Calculated properties

SrSnN (space group P4/nmm)
functional: HSE06 hybrid DFT
unit cell volume: 126.0 Å³
number of atoms in the cell: 6
volume per atom: 21.00 Å³

GeSiCSn (space group P3m1)
functional: DFT (PBE)
unit cell volume: 76.03 Å³
number of formula units Z: 1

Ta4VC4 (space group I4/m)
functional: MACE-MPA-0 (machine-learned potential)
unit cell volume (Z = 2): 212.4 Å³

NaSn4(PO4)3 (space group R3c)
functional: r2SCAN meta-GGA
unit cell volume (hexagonal axes, 120 atoms): 1962 Å³

UBiTe (space group P4/nmm)
functional: PET-OMat-S (machine-learned potential)
unit cell volume: 179.9 Å³
number of formula units Z: 2

BiSbO2S2 (space group Cmmm)
functional: DFT (PBE)
unit-cell volume (Z = 2): 234.8 Å³

ruarsite (RuAsS) (space group P21/c)
functional: PET-OMAD-S (machine-learned potential)
unit cell volume: 191.3 Å³
number of atoms in the cell: 12

beta-In2Se3 (space group R-3m)
functional: rev-vdW-DF2
unit cell volume (hexagonal axes, 15 atoms): 382.2 Å³

SrWF6 (space group P312)
functional: r2SCAN meta-GGA
unit cell volume (Z = 1): 134.9 Å³

ScPd2AgAl2 (space group P-3m1)
functional: r2SCAN meta-GGA
conventional cell volume: 98.16 Å³
number of formula units Z: 1

Mg2AgAu4 (space group I4/mmm)
functional: r2SCAN+rVV10
unit cell volume (Z = 2): 258.7 Å³
volume per atom: 18.48 Å³

YbCr4Al8 (space group I4/mmm)
functional: r2SCAN meta-GGA
volume of the unit cell (26 atoms): 423.0 Å³
volume per atom: 16.27 Å³

NaFeP2S7 (space group C2)
functional: PET-OMat-S (machine-learned potential)
unit cell volume (22 atoms): 542.5 Å³
volume per atom: 24.66 Å³

ordered In0.5Al0.5P0.25As0.75 (space group P-4m2)
functional: HSE12
volume of the unit cell: 198.1 Å³
number of atoms in the cell: 8

MoWO6 (space group P4/n)
functional: DFT (PBEsol)
cell volume V: 215.7 Å³
number of atoms in the cell: 16

SrMgSn2O6 (space group R3)
functional: HSE06 hybrid DFT
unit-cell volume (hexagonal axes): 381.5 Å³
number of atoms in the cell: 30

Al5P2As2Sb (space group Imm2)
functional: DFT (PBEsol)
cell volume: 460.9 Å³
number of formula units Z: 2

PdNiGe (space group Amm2)
functional: r2SCAN meta-GGA
conventional cell volume (Z = 6): 243.6 Å³

W5MoN6 (space group P3m1)
functional: DFT (PBEsol)
unit cell volume (Z = 1): 138.4 Å³
volume per atom: 11.54 Å³

SnSiSe3 (space group R-3)
functional: DFT (PBEsol)
unit cell volume (hexagonal axes, 30 atoms): 727.7 Å³
volume per atom: 24.26 Å³

PbCdSnS3 (space group P3m1)
functional: PET-OMAD-S (machine-learned potential)
cell volume (6 atoms): 137.4 Å³

PbHgTe2 (space group Amm2)
functional: r2SCAN+rVV10
unit cell volume: 256.5 Å³
number of atoms in the cell: 8

MnV2S3 (space group Immm)
functional: r2SCAN meta-GGA
unit-cell volume (Z = 2): 198.6 Å³

HoIr (space group Pm-3m)
functional: optB88-vdW
unit cell volume (Z = 1): 39.42 Å³
volume per atom: 19.71 Å³

TiMoCN (space group R3m)
functional: AM05
volume of the unit cell (hexagonal axes): 117.1 Å³
number of atoms in the cell: 12

Ta2W3Ga (space group Cmmm)
functional: r2SCAN meta-GGA
cell volume: 196.1 Å³
number of formula units Z: 2
volume per atom: 16.34 Å³

SbGaP2 (space group R3m)
functional: DFT (PBEsol)
volume of the unit cell (hexagonal axes, 12 atoms): 302.2 Å³

FrK2H3 (space group P-3m1)
functional: DFT (PBEsol)
volume of the unit cell: 151.2 Å³
number of atoms in the cell: 6

Ge3TiO8 (space group Pmmm)
functional: DFT (PBEsol)
unit cell volume (Z = 1): 116.3 Å³

Sc2HfCo (space group Pnma)
functional: r2SCAN meta-GGA
volume of the conventional unit cell (Z = 4): 317.8 Å³
volume per atom: 19.86 Å³

Hg4Se3Te (space group P3m1)
functional: DFT (PBEsol)
remark: doubtful
unit cell volume: 243.4 Å³
number of formula units Z: 1
volume per atom: 30.43 Å³

Zn8Ga2Al (space group C2/m)
functional: r2SCAN meta-GGA
cell volume V: 340.6 Å³
number of atoms in the cell: 22
volume per atom: 15.48 Å³